DFT results

Q: What does r2SCAN meta-GGA give for Ti3Ni4Al2 (P-3m1)?
A: The energy above the ground-state hull is 26 meV atom⁻¹, the E_coh per atom is 4.98 eV atom⁻¹, the DOS at the Fermi level is 0.80 per eV per atom, the bare electronic specific heat coefficient γ is 17.01 mJ/(mol K²) and the volumetric mass density is 6.16 g/cm^3.